HSE06 predicts that F on O's site in Ruddlesden-Popper Sr2HfO4 [I4/mmm] (site 4e at 0 0 0.16) (remark: The perfect crystal gains by a distortion that a defect or a carrier set off in another calculation, so it is probably unstable at 0 K, and these numbers are for the undistorted form) has an E(+1/−1) - E_VBM of 4.66 eV and an E_CBM - E(+1/−1) of 0.60 eV.